Computed values

DFT-LDA gives Al3BN2P2 (space group P-4m2) a lowest ω_opt(Γ) (< 0 if imaginary) of 165.7 cm^-1.

r²SCAN+rVV10 predicts that PbTi3O8 (space group P-421m) has a net spin moment of 0.00 Bohr magnetons per atom.

r²SCAN+rVV10 predicts that Cs3ICl2 (space group P4/mmm) has a D_calc of 4.33 g/cm3, an energy above the convex hull of competing phases of 20 meV per atom and a cohesion energy of 3.21 eV atom⁻¹.

DFT-LDA gives a neutral germanium vacancy (V_Ge) (site 2 of 13) in Ge13Si (space group R3m) (42-atom supercell) a calculated gap between the highest occupied and lowest unoccupied levels of 0.000 eV.

DFT (PBE) predicts that Ta4B3C2 (space group Cmcm) has a D_calc of 13.58 g/cm3, an energy above the convex hull of competing phases of -11 meV per atom, a cohesion energy of 8.14 eV atom⁻¹ and a N(E_F) of 0.17 per eV per atom.

PBE+D3(BJ) gives antimony trisulfide (space group R-3m) a ΔE_f of -0.35 eV atom⁻¹. In the lab, Sb2S3 (amorphous, orange) shows a formation enthalpy of -0.312 eV/atom (298 K).

DD-r²SCANH with spin-orbit coupling gives Pb2Th5O12 (space group I4/mmm) a lowest direct band-to-band transition energy minus band gap in DD-r2SCANH of 0.33 eV.

HSE06 hybrid DFT gives YCuW2O8 (space group P-1) a calculated band gap of 2.36 eV.

VASP (PBEsol with hybrid band edges) predicts that a solid solution of 10 mol% CdTe in ZnTe, Li-doped at a level of 10^19.3 cm⁻³, after growth at 1000 °C with anion share 0.2 has a log10 of the hole concentration in cm⁻³ of 17.57, a log10 of the number of compensating elementary charges per cm³ of 18.94, a log10 of the solubility limit in cm⁻³ of 21.12 and a supersaturation of the dopant of -0.337 eV.

DFT (PBEsol) gives CaAlIn (space group P-4m2) (2:2 superlattice) a ΔE_f of -0.35 eV atom⁻¹.

DFT (PBE) predicts that Fe2Sn (space group Fd-3m) has a net spin moment of 1.45 Bohr magnetons per atom.

AM05 gives As substituting for Ge in Si6C5Ge (space group R3) (1 in 4) a calculated largest gap near E_F of 1.424 eV and a calculated gap between the highest occupied and lowest unoccupied levels of 0.000 eV.

DFT (PBE) gives Ba4Y3Pb4 (space group P-42m) a net spin moment of 0.08 Bohr magnetons per atom.

DFT (PBEsol) gives VZrCSi (space group P4/mmm) an atomic volume of 13.7 Å³/atom.

r²SCAN+U predicts that NiCrF6 (space group P-31c) has a D_calc of 4.14 g/cm3.

r²SCAN+U fit to orders gives VO (space group P63/mmc) (transition: Néel) a Curie-Weiss temperature from energy mapping of -2759 K.